We ran r2SCAN on La₆GaAl₂ (Immm) and found that its electrons per atom (filled shells, Ga 4p) is 2.2, its band centre from the Fermi level (filled shells, Ga 4p) is -1.22 eV, its electrons per atom (filled shells, Al 3p) is 2.1 and its band centre from the Fermi level (filled shells, Al 3p) is -1.20 eV.